formula & space group & system & method & remark & surface energy σ [J/m2] \\
\hline
β′-MoO3 & P21/c & (001) surface & r2SCAN & may be polar & 1.6 \\
Ti2NbC2 & C2/c & (10-1) surface & r2SCAN & - & 2.0 \\
trigonal Al$_2$CaSi$_2$ & P$\bar{3}$m1 & (10$\bar{1}$2) facet & r2SCAN & - & 0.9 \\
Fe5Co4Ni & P4/m & (110) surface, 8.8 Å film & EAM (force field) & - & 2.0 \\
hexagonal Cd$_{12}$Li$_3$NaSr$_2$ & P$\bar{6}$m2 & (20$\bar{2}$3) facet & r2SCAN & - & 0.7 \\
C40 NbSi$_2$ & P6$_2$22 & (0001) facet, top layer NbSi$_2$, then NbSi$_2$ & r2SCAN & - & 2.4 \\
orthorhombic CsLaTe$_3$Zn & Cmcm & (011) facet & r2SCAN+rVV10 & - & 0.4 \\
orthorhombic Au$_3$InPd & Cmcm & (110) facet, 8.0 Å thick film & PBEsol & - & 1.3 \\
β-RbMnCl$_3$·2H$_2$O & - & (001) facet, top layer H, then Cl & r2SCAN+U & - & 0.2 \\
NbPd & P4/mmm & (110) surface, 7.9 Å film & BLYP & doubtful: it includes the strain energy of another functional's geometry & 1.5 \\
orthorhombic Cu$_2$Se$_3$ & Fdd2 & (100) facet, top layer Cu, then Se & r2SCAN & - & 0.4 \\
Ga3OCl4 & P-1 & (010) surface & r2SCAN+rVV10 & - & 0.1 \\
monoclinic Ag$_2$CdPbSTe$_3$ & Cm & (22$\bar{1}$) facet & r2SCAN+rVV10 & - & 0.4 \\
orthorhombic La$_5$O$_{12}$Y$_3$ & I2$_1$2$_1$2$_1$ & (001) facet & r2SCAN & perhaps lowered by a distortion & 1.4 \\
rock salt BiSc & - & (111) facet, top layer a half layer of Sc, then Bi & r2SCAN+rVV10 & - & 1.4 \\
orthorhombic AlMoTi$_2$ & Pmma & (001) facet & r2SCAN & - & 1.8 \\